Computed values

r²SCAN gives Li₂RuSi₃ (space group R3m) a net magnetic moment per f.u. of 0.00 Bohr magnetons.
r²SCAN gives Sc₄N (space group P4/mmm) a net magnetic moment per f.u. of 2.39 Bohr magnetons.
r²SCAN predicts that A-site-ordered double perovskite BaSmMn₂O₆ (space group P4/mmm) (remark: 4f moments left out) has a net magnetic moment per f.u. of 7.0 Bohr magnetons.
r²SCAN gives LiLuTl (space group P6₃/mmc) a net magnetic moment per f.u. of 0.00 Bohr magnetons.